First-principles data

Compound  Symmetry  Method  Result
Zn₅S₃Se₂  R3m  PBE  unit cell volume (hexagonal axes) 641.8 Å³; number of atoms in the cell 30
Sn₂Ge₂Si₃  R3m  PET-OMAD-S (machine-learned potential)  unit cell volume (hexagonal axes, 42 atoms) 1033 Å³; volume per atom 24.59 Å³
RuLaSi₂  Cmcm  SevenNet-l3i5 (machine-learned potential)  unit-cell volume 314.3 Å³; number of formula units Z 4
CoZr₂  I4/mcm  PBEsol  conventional cell volume (12 atoms) 211.6 Å³
Rh₂RuNi  I4/mmm  r2SCAN  unit cell volume (Z = 2) 103.3 Å³
Pb₂ZrBaSe₇  Imma  SevenNet-l3i5 (machine-learned potential)  unit cell volume (44 atoms) 1408 Å³
Cu₂BeGeTe₂Se₂  C2  OFR2  unit cell volume 359.9 Å³; number of atoms in the cell 16; volume per atom 22.49 Å³
PdLaSb₂  P4/nmm  PBEsol  cell volume V (Z = 2) 198.6 Å³